Simulation summary

intermetallic Sr3Pd4Al7 (space group C2/m) was studied in DFT (r2SCAN), where its minimum palladium–aluminum bond distance d_min equals 2.48 Å and its minimum strontium–palladium bond distance d_min equals 3.11 Å. YAg2InO4 (space group P-3m1) was studied in DFT (r2SCAN), where its minimum silver–oxygen bond distance d_min equals 2.06 Å, its minimum indium–oxygen bond distance d_min equals 2.21 Å and its minimum yttrium–oxygen bond distance d_min equals 2.25 Å.